Simulation summary

formula	space group	theory	volume of the unit cell [Å³]	number of formula units Z
elpasolite BiNaCs2F6	Fm-3m	PBE0	791.2	4